* Sn3MnTi5 [P63/mcm, no. 193]: r2SCAN energy above hull (E_hull) 16 meV per atom, cohesive energy 4.38 eV per atom, DOS(E_F) 0.82 per eV per atom, bare Sommerfeld coefficient 17.37 mJ/(mol K²), theoretical density 6.72 g/cm3, SOC-corrected formation energy -0.335 eV per atom
* Bi2Ti4Hf3 [C2/m, no. 12]: r2SCAN energy above hull (E_hull) 88 meV per atom, cohesive energy 4.79 eV per atom, DOS(E_F) 0.68 per eV per atom, bare Sommerfeld coefficient 14.31 mJ/(mol K²), theoretical density 10.26 g/cm3, SOC-corrected formation energy -0.053 eV per atom
* TlCa2N [Cmcm, no. 63]: r2SCAN energy above hull (E_hull) 0.0 meV per atom, cohesive energy 3.56 eV per atom, DOS(E_F) 0.30 per eV per atom, bare Sommerfeld coefficient 2.80 mJ/(mol K²), theoretical density 5.59 g/cm3, SOC-corrected formation energy -0.825 eV per atom
* ThBe4N4 [Cmmm, no. 65]: r2SCAN, harmonic upper-to-lower edge frequency ratio of the lowest phonon band gap (r2SCAN, 1 if no gap) 1, vibrational zero-point energy at the r²SCAN level 104.6 meV per atom, DFT (r2SCAN) vibrational entropy at T = 298 K 104.4 J/(mol K)
* CoFeSrSi2 [I-4m2, no. 119], +0.75% biaxial strain in the (001) plane: PBEsol+DMFT Sommerfeld coefficient γ 9.205 mJ/(mol K²)
* Bi2YbO4 [P21/m, no. 11]: r2SCAN+rVV10 energy above hull (E_hull) 123 meV per atom, cohesive energy 4.62 eV per atom, DOS(E_F) 0.71 per eV per atom, bare Sommerfeld coefficient 11.76 mJ/(mol K²), theoretical density 9.61 g/cm3, SOC-corrected formation energy -1.856 eV per atom
* MgAl2S4 [I-4]: r2SCAN+rVV10, quasi-harmonic to first order, at constant pressure, with the electrons' part, if any constant-pressure heat capacity C_p at 300 K computed with the r2SCAN functional 147.7 J/(mol K)
* Rh4CoCr2V [I4/mmm, no. 139]: PBEsol+DMFT Sommerfeld coefficient γ 64.592 mJ/(mol K²)
* YMnGe [Pnma]: r2SCAN energy above hull (E_hull) 12 meV per atom, cohesive energy 4.45 eV per atom, DOS(E_F) 0.50 per eV per atom, bare Sommerfeld coefficient 3.54 mJ/(mol K²), theoretical density 5.99 g/cm3
* Cu3Si (tricopper silicide) [I4/mmm, no. 139]: r2SCAN S_vib(50 K) 8.4 J/(mol K), S_vib(100 K) 35.6 J/(mol K), S_vib(200 K) 86.0 J/(mol K), S_vib(298 K) 121.6 J/(mol K), S_vib(600 K) 188.8 J/(mol K), S_vib(1000 K) 239.2 J/(mol K)
* Pd8SrP2 [C2/m, no. 12]: r2SCAN energy above hull (E_hull) 2 meV per atom, cohesive energy 4.37 eV per atom, DOS(E_F) 0.37 per eV per atom, bare Sommerfeld coefficient 9.6 mJ/(mol K²), theoretical density 9.29 g/cm3
* Ga9Rh2Sc3 [Immm, no. 71]: a learned potential, quasi-harmonic to first order, at constant pressure, without any electrons' part, on a structure that the potential relaxed and DFT didn't constant-pressure heat capacity at 300 K from a machine-learning potential 336 J/(mol K)